Ta5Mo4 in P-3m1 by r²SCAN => bare conduction-electron plasma energy Ep 6.50 eV, smallest eigenvalue of the unscreened plasma frequency tensor 6.09 eV, lowest plasmon frequency 14.92 eV, −ε1/ε2 at 633 nm 0.00, absorptance averaged over the solar spectrum in the opaque limit 35 %, luminous transmittance of a 10 nm thick film 19 %
Gd3Ru2Ge3 in Cmcm by r²SCAN => elastic modulus c44 45.6 GPa, elastic modulus c55 57.2 GPa, elastic modulus c66 66.6 GPa
C4H5N3O2 in P2_1/c by r²SCAN+rVV10 => energy above the hull (EAH) 243 meV atom⁻¹, atomisation energy per atom 4.77 eV atom⁻¹, mass density 1.59 g/cc
Sc3CrN4 in P2/c by GGA-PBEsol => max. atomic spin moment ms 2.317 μB
GeSSe in P6_3mc by r²SCAN+rVV10 => elastic stiffness coefficient c44 10.36 GPa, Poisson's ratio (Hill) 0.237
HfZrIn2 in P4/mmm by r²SCAN => bulk modulus K 104 GPa
Hf2NiPdCu2Ga2 in P-4m2 by r²SCAN => imaginary part of the interband dielectric function at 0.5 eV 16, imaginary part of the interband dielectric function at 0.75 eV 27, imaginary part of the interband dielectric function at 1 eV 30, imaginary part of the interband dielectric function at 1.25 eV 30, imaginary part of the interband dielectric function at 1.5 eV 24, imaginary part of the interband dielectric function at 2 eV 16
Hg2Zn3S2Te3 in R3m by GGA-PBEsol => isotropic shear modulus μ (Hill approximation) 19.19 GPa, E_VRH 51.29 GPa, elastic stiffness coefficient c11 80.26 GPa, elastic stiffness coefficient c12 38.33 GPa, elastic stiffness coefficient c13 34.90 GPa, elastic stiffness coefficient c33 95.18 GPa
BaMn(BO3)2 in R-3 by r²SCAN+U => mean atomic volume 11.8 Å³/atom
a-Ge50Te17Se24S9 by r²SCAN+rVV10 (remark: a learned potential made the glass) => harmonic heat capacity at 100 K 0.219 J/(g K), harmonic heat capacity at 150 K 0.260 J/(g K), harmonic heat capacity at 200 K 0.280 J/(g K), harmonic heat capacity at 250 K 0.291 J/(g K), harmonic heat capacity at 300 K 0.297 J/(g K), harmonic heat capacity at 400 K 0.303 J/(g K)
chalcopyrite-type CuPN2, Mg on the Cu site (Mg_Cu) by r²SCAN with HSE06 band edges => transition level ε(+/0) measured from the VBM 3.23 eV, transition level ε(+/0) measured down from the CBM 0.05 eV
Co3Pt5 in Cmmm, (2 2 1) surface, Co3Pt5-terminated, with Co3Pt5 beneath by r²SCAN => half the trace of the surface stress tensor (tensile positive) 3.0 N/m